Computed values

When IrCuIn4 (P4/mmm) is calculated with DFT-r2SCAN, the N_5d(E_F) of Ir in states/(eV·Ir atom) is 0.61, the N_3d(E_F) of Cu in states/(eV·Cu atom) is 0.096, the N_5s(E_F) of In in states/(eV·In atom) is 0.078 and the N_5p(E_F) of In in states/(eV·In atom) is 0.38.
When monoclinic Pd2Au3Sn2 (C2/m) is calculated with DFT-r2SCAN, the 11 component of the elastic stiffness tensor in Voigt notation is 213 GPa, the 12 component of the elastic stiffness tensor in Voigt notation is 103 GPa, the 13 component of the elastic stiffness tensor in Voigt notation is 108 GPa, the 22 component of the elastic stiffness tensor in Voigt notation is 126 GPa, the 23 component of the elastic stiffness tensor in Voigt notation is 112 GPa and the 33 component of the elastic stiffness tensor in Voigt notation is 134 GPa.
When CB electrons in trigonal holmium oxysulfide (P-3m1) is calculated with DFT-HSE06, the thermopower at 900 K for a doping level of 1e+18 cm⁻³ is -659 μV/K, the thermopower at 900 K for a doping level of 1e+19 cm⁻³ is -461 μV/K, the thermopower at 900 K for a doping level of 1e+20 cm⁻³ is -269 μV/K and the thermopower at 900 K for a doping level of 1e+21 cm⁻³ is -114 μV/K.
When N on Se's site in ThOSe (P4/nmm) is calculated with r2SCAN with HSE06 band edges, the trap level E_t − E_v (+/0) is 0.28 eV, the trap depth E_c − E_t (+/0) is 1.33 eV, the trap level E_t − E_v (0/−) is 0.42 eV and the trap depth E_c − E_t (0/−) is 1.19 eV.
We ran r2SCAN+rVV10 on a-As41Se59 (remark: a learned potential made the glass) and found that its dens. is 4.465 g cm⁻³, its Young's modulus is 15.428 GPa, its CN_avg is 2.417, its bond length (mean) is 2.428 Å and its ΔE_form is -0.039 eV atom⁻¹.
When Y5Ru2In2 (Cmce) is calculated with DFT-r2SCAN, the real part ε_1 of the complex permittivity for 633 nm light is -5.5 and the absorptive part ε_2 of the complex permittivity for 633 nm light is 17.
When monoclinic Sc2RhSi3 (Cm) is calculated with DFT-r2SCAN, the absorption cross section per unit volume of a small sphere in water from 400 to 700 nm is 14 μm²/μm³ and the absorption cross section per unit volume of a small sphere in water from 700 to 1350 nm is 4.7 μm²/μm³.
We ran DFT-r2SCAN on cubic FeNiGaAl (F-43m) and found that its reflectivity at 450 nm is 39 %, its reflectivity at 550 nm is 57 %, its reflectivity at 633 nm is 60 % and its reflectivity at 650 nm is 60 %.
When orthorhombic Sr3ThS7 (Imm2) is calculated with r2SCAN+rVV10 shifted to the HSE06 gap, the zero-frequency electronic refractive index is 2.26, the ion-clamped dielectric constant is 5.09, the n(589 nm) is 2.35, the double refraction at long wavelengths is 0.091, the optical birefringence at 589 nm is 0.101 and the direct optical absorption onset E_onset at 1 μm⁻¹ is 3.42 eV.
When Hf2TiAg (P4/mmm) is calculated with DFT-r2SCAN, the ρ_ph(300 K) in the ab plane is 47.39 μΩ-cm, the phonon-induced electrical resistivity in the c direction at 300 K is 91.01 μΩ-cm, the λ_ep is 0.512 and the electronic mean free path at T = 300 K is 3.472 nm.
When rhombohedral antimony telluride (R-3m) is calculated with r2SCAN+rVV10, the barrier height for layer gliding is 2.81 meV Å⁻².
When an orthorhombic phosphorus heptabromide(0 1 1) slab (Pnma) (terminated by Br over 2 Br) is calculated with r2SCAN+rVV10, the calculated band gap energy at the crystal face is 1.54 eV.
When CB electrons in monoclinic LuTa3O9 (P2_1/m) is calculated with HSE06 with spin–orbit coupling, the thermopower at 600 K for a doping level of 1e+18 cm⁻³ is -690 μV/K, the thermopower at 600 K for a doping level of 1e+19 cm⁻³ is -492 μV/K, the thermopower at 600 K for a doping level of 1e+20 cm⁻³ is -298 μV/K and the thermopower at 600 K for a doping level of 1e+21 cm⁻³ is -122 μV/K.
When the Cu 2p level in copper molybdate-III (reference: copper, in space group 225) is calculated with DFT-r2SCAN (remark: Divalent Cu's line probably comes out about 2 eV too low, so even the shift's sign may be wrong), the core-level shift in the initial-state approximation is -0.69 eV.
We ran DFT-r2SCAN on rhombohedral Hf2Zn2C (R-3m) and found that its electronic density of states N(E_F) with SO coupling is 0.30 per eV per atom and its cohesive energy with SOC is 4.96 eV atom⁻¹.
We ran r2SCAN with HSE06 band edges on a N_S center in monoclinic FePS (P2_1/c) and found that its trap level E_t − E_v (2+/+) is 0.48 eV, its trap depth E_c − E_t (2+/+) is 0.71 eV, its trap level E_t − E_v (+/0) is 0.78 eV, its trap depth E_c − E_t (+/0) is 0.41 eV, its trap level E_t − E_v (0/−) is 0.81 eV and its trap depth E_c − E_t (0/−) is 0.38 eV.
We ran MACE-MPA-0 (machine-learned potential) on monoclinic BaPdO3 (C2/m) and found that its V/N is 15.6 Å3/atom.
We ran DFT-r2SCAN on tetragonal YPt2In7 (I4/mmm) and found that its G-modulus is 39.2 GPa, its Young's modulus is 102 GPa, its Poisson's ratio is 0.30, its crystallographic density D_x is 9.32 g cm⁻³, its B is 84.6 GPa and its universal anisotropy factor A_U is 0.06.
When Ru2IrO6 (P-3m1) (-1.6% biaxial strain in the (0001) plane) is calculated with DFT-r2SCAN, the lattice parameter along the a axis is 3.390 Å, the lattice parameter c is 8.443 Å, the crystallographic density D_x is 9.690 g cm⁻³, the average distance from each atom to its closest neighbor is 2.081 Å, the minimum first-shell coordination distance d_min of Ru is 2.079 Å and the longest Ru–neighbour distance in the first coordination sphere is 2.129 Å.
When orthorhombic Sr2EuCu2GaO7 (Ima2) is calculated with DFT-HSE06, the calculated lowest direct bandgap is 2.61 eV.
When orthorhombic GaBAsSb (Pmm2) (at 1.5 GPa) is calculated with DFT-r2SCAN, the lattice parameter along the a axis is 3.783 Å, the b-axis lattice constant is 3.827 Å, the lattice parameter c is 5.567 Å, the crystallographic density D_x is 5.711 g cm⁻³, the average distance from each atom to its closest neighbor is 2.278 Å and the minimum first-shell coordination distance d_min of Sb is 2.297 Å.
We ran DFT-r2SCAN on cubic Ba2RuH6 (Fm-3m) and found that its lowest q = 0 optical phonon frequency ν_opt (minus sign if imaginary) is 100.3 1/cm.
When monoclinic Rb2NaAlO3 (C2/m) is calculated with DFT-r2SCAN, the formation energy from the elements is -2.13 eV atom⁻¹.
When tetragonal NdPt3B (P4mm) is calculated with DFT-r2SCAN, the 11 component of the elastic stiffness tensor in Voigt notation is 262 GPa, the 12 component of the elastic stiffness tensor in Voigt notation is 159 GPa, the 13 component of the elastic stiffness tensor in Voigt notation is 142 GPa, the 33 component of the elastic stiffness tensor in Voigt notation is 263 GPa, the 44 component of the elastic stiffness tensor in Voigt notation is 56.6 GPa and the 66 component of the elastic stiffness tensor in Voigt notation is 116 GPa.